{"formula": "ScNbO₄", "sg": "Pnc2, No. 30", "case": "V_{Sc} center", "xc": "r2SCAN with HSE06 band edges", "number of unpaired spins in charge state +2": 1, "number of unpaired spins in charge state 0": 1, "number of unpaired spins in charge state -1": 0.00, "number of unpaired spins in charge state -3": 0.00}
{"formula": "HfPdGe", "sg": "P6₃mc, No. 186", "xc": "PBEsol+DMFT", "maximum PM-phase persistent d-shell moment [μB]": 0.029, "largest instantaneous d-shell magnetic moment [μB]": 0.813}
{"formula": "ZnGa6Al", "sg": "C2/m", "xc": "DFT (r2SCAN)", "magnitude of e²qQ/h at the Al site [MHz]": 6.60, "Al NQR frequency ν_NQR (highest line) [MHz]": 1.88}
{"formula": "a-Ti₃₃.₃₃O₆₆.₆₇", "case": "Oᵢ center, ⟨…⟩ over sites", "xc": "hybrid DFT (HSE06)", "remark": "this method missed its lab check; a learned potential made the glass; only 1 of 6 sites gave a value", "unrelaxed charge transition level from E_VBM, -1 → 0 in the -1 geometry [eV]": 0.01, "vertical charge transition level below the CBM, charge -1 to 0 [eV]": 4.26}